Computed values

r2SCAN+U run on monoclinic MnFeP4O12 (manganese iron cyclotetraphosphate) (C2/c) finished: constant-volume heat capacity (Cv, 50 K) = 47 J/(mol K), constant-volume heat capacity (Cv, 100 K) = 119 J/(mol K), constant-volume heat capacity (Cv, 200 K) = 223 J/(mol K), constant-volume heat capacity (Cv, 298 K) = 286 J/(mol K), constant-volume heat capacity (Cv, 600 K) = 382 J/(mol K), constant-volume heat capacity (Cv, 1000 K) = 421 J/(mol K)
r2SCAN run on monoclinic Gd2Zr2O7 (gadolinium zirconate) (C2/m) finished: constant-volume heat capacity (Cv, 50 K) = 44 J/(mol K), constant-volume heat capacity (Cv, 100 K) = 104 J/(mol K), constant-volume heat capacity (Cv, 200 K) = 180 J/(mol K), constant-volume heat capacity (Cv, 298 K) = 218 J/(mol K), constant-volume heat capacity (Cv, 600 K) = 256 J/(mol K), constant-volume heat capacity (Cv, 1000 K) = 267 J/(mol K)
r2SCAN+U run on Bi2MnRuO8 (Cmmm) finished: constant-volume heat capacity (Cv, 50 K) = 40 J/(mol K), constant-volume heat capacity (Cv, 100 K) = 106 J/(mol K), constant-volume heat capacity (Cv, 200 K) = 198 J/(mol K), constant-volume heat capacity (Cv, 298 K) = 242 J/(mol K), constant-volume heat capacity (Cv, 600 K) = 283 J/(mol K), constant-volume heat capacity (Cv, 1000 K) = 293 J/(mol K)
r2SCAN+rVV10 run on triclinic Te2O3F2 (P-1) finished: constant-volume heat capacity (Cv, 50 K) = 30.8 J/(mol K), constant-volume heat capacity (Cv, 100 K) = 67.9 J/(mol K), constant-volume heat capacity (Cv, 200 K) = 115.5 J/(mol K), constant-volume heat capacity (Cv, 298 K) = 140.0 J/(mol K), constant-volume heat capacity (Cv, 600 K) = 163.8 J/(mol K), constant-volume heat capacity (Cv, 1000 K) = 170.8 J/(mol K)
r2SCAN run on rhombohedral Cu2MnCr3Se8 (R-3m) finished: constant-volume heat capacity (Cv, 50 K) = 92 J/(mol K), constant-volume heat capacity (Cv, 100 K) = 217 J/(mol K), constant-volume heat capacity (Cv, 200 K) = 305 J/(mol K), constant-volume heat capacity (Cv, 298 K) = 328 J/(mol K), constant-volume heat capacity (Cv, 600 K) = 344 J/(mol K), constant-volume heat capacity (Cv, 1000 K) = 347 J/(mol K)
r2SCAN+rVV10 run on rhombohedral K3AuSe2 (R-3c) finished: constant-volume heat capacity (Cv, 50 K) = 76.8 J/(mol K), constant-volume heat capacity (Cv, 100 K) = 120.0 J/(mol K), constant-volume heat capacity (Cv, 200 K) = 141.0 J/(mol K), constant-volume heat capacity (Cv, 298 K) = 145.8 J/(mol K), constant-volume heat capacity (Cv, 600 K) = 148.8 J/(mol K), constant-volume heat capacity (Cv, 1000 K) = 149.4 J/(mol K)
r2SCAN run on cubic CaGd2O4 (Fd-3m) finished: constant-volume heat capacity (Cv, 50 K) = 25.9 J/(mol K), constant-volume heat capacity (Cv, 100 K) = 66.5 J/(mol K), constant-volume heat capacity (Cv, 200 K) = 123.2 J/(mol K), constant-volume heat capacity (Cv, 298 K) = 147.0 J/(mol K), constant-volume heat capacity (Cv, 600 K) = 166.6 J/(mol K), constant-volume heat capacity (Cv, 1000 K) = 171.5 J/(mol K)
r2SCAN run on Ag2CuF6 (P21/c) finished: constant-volume heat capacity (Cv, 50 K) = 51.3 J/(mol K), constant-volume heat capacity (Cv, 100 K) = 112.5 J/(mol K), constant-volume heat capacity (Cv, 200 K) = 175.5 J/(mol K), constant-volume heat capacity (Cv, 298 K) = 198.9 J/(mol K), constant-volume heat capacity (Cv, 600 K) = 217.8 J/(mol K), constant-volume heat capacity (Cv, 1000 K) = 222.3 J/(mol K)
r2SCAN run on Cu2MnGaSe4 (I-4) finished: constant-volume heat capacity (Cv, 50 K) = 68.8 J/(mol K), constant-volume heat capacity (Cv, 100 K) = 133.6 J/(mol K), constant-volume heat capacity (Cv, 200 K) = 177.6 J/(mol K), constant-volume heat capacity (Cv, 298 K) = 189.6 J/(mol K), constant-volume heat capacity (Cv, 600 K) = 196.8 J/(mol K), constant-volume heat capacity (Cv, 1000 K) = 198.4 J/(mol K)
r2SCAN run on Ba2Cu(BO3)2 (C2/m) finished: constant-volume heat capacity (Cv, 50 K) = 45 J/(mol K), constant-volume heat capacity (Cv, 100 K) = 99 J/(mol K), constant-volume heat capacity (Cv, 200 K) = 157 J/(mol K), constant-volume heat capacity (Cv, 298 K) = 190 J/(mol K), constant-volume heat capacity (Cv, 600 K) = 240 J/(mol K), constant-volume heat capacity (Cv, 1000 K) = 260 J/(mol K)
r2SCAN run on monoclinic MgSbF5 (P21/c) finished: constant-volume heat capacity (Cv, 50 K) = 30.8 J/(mol K), constant-volume heat capacity (Cv, 100 K) = 74.2 J/(mol K), constant-volume heat capacity (Cv, 200 K) = 127.4 J/(mol K), constant-volume heat capacity (Cv, 298 K) = 149.1 J/(mol K), constant-volume heat capacity (Cv, 600 K) = 167.3 J/(mol K), constant-volume heat capacity (Cv, 1000 K) = 172.2 J/(mol K)
r2SCAN run on tetragonal Zn2SeS (P-4m2) finished: constant-volume heat capacity (Cv, 50 K) = 28.0 J/(mol K), constant-volume heat capacity (Cv, 100 K) = 58.4 J/(mol K), constant-volume heat capacity (Cv, 200 K) = 84.8 J/(mol K), constant-volume heat capacity (Cv, 298 K) = 92.4 J/(mol K), constant-volume heat capacity (Cv, 600 K) = 98.0 J/(mol K), constant-volume heat capacity (Cv, 1000 K) = 99.2 J/(mol K)
r2SCAN+rVV10 run on monoclinic ZnAl2Te2Se2 (C2) finished: constant-volume heat capacity (Cv, 50 K) = 60.2 J/(mol K), constant-volume heat capacity (Cv, 100 K) = 107.8 J/(mol K), constant-volume heat capacity (Cv, 200 K) = 148.4 J/(mol K), constant-volume heat capacity (Cv, 298 K) = 161.0 J/(mol K), constant-volume heat capacity (Cv, 600 K) = 170.8 J/(mol K), constant-volume heat capacity (Cv, 1000 K) = 173.6 J/(mol K)
r2SCAN run on Ta6Ni16Si7 (Fm-3m) finished: constant-volume heat capacity (Cv, 50 K) = 116 J/(mol K), constant-volume heat capacity (Cv, 100 K) = 342 J/(mol K), constant-volume heat capacity (Cv, 200 K) = 566 J/(mol K), constant-volume heat capacity (Cv, 298 K) = 641 J/(mol K), constant-volume heat capacity (Cv, 600 K) = 702 J/(mol K), constant-volume heat capacity (Cv, 1000 K) = 716 J/(mol K)
r2SCAN run on orthorhombic ZrVP (Pnma) finished: constant-volume heat capacity (Cv, 50 K) = 6.9 J/(mol K), constant-volume heat capacity (Cv, 100 K) = 29.4 J/(mol K), constant-volume heat capacity (Cv, 200 K) = 56.1 J/(mol K), constant-volume heat capacity (Cv, 298 K) = 65.1 J/(mol K), constant-volume heat capacity (Cv, 600 K) = 72.3 J/(mol K), constant-volume heat capacity (Cv, 1000 K) = 73.8 J/(mol K)
r2SCAN+U run on NiTeO4 (P21/c) finished: constant-volume heat capacity (Cv, 50 K) = 10.8 J/(mol K), constant-volume heat capacity (Cv, 100 K) = 39.6 J/(mol K), constant-volume heat capacity (Cv, 200 K) = 84.0 J/(mol K), constant-volume heat capacity (Cv, 298 K) = 109.2 J/(mol K), constant-volume heat capacity (Cv, 600 K) = 136.8 J/(mol K), constant-volume heat capacity (Cv, 1000 K) = 144.6 J/(mol K)